DFT results

Ti3SnO8 (space group P2, #3) by r²SCAN shifted to the HSE06 gap => n(0) 2.28, ion-clamped dielectric constant 5.20, real part of the complex refractive index at 589 nm 2.36, double refraction at long wavelengths 0.121, Δn at 589 nm 0.145, Abbe no. 21
IrSn2 on AlGaN2(0001) by r²SCAN with HSE06 band edges (remark: this method failed its lab check) => electron Schottky barrier 1.73 eV, hole Schottky barrier 2.45 eV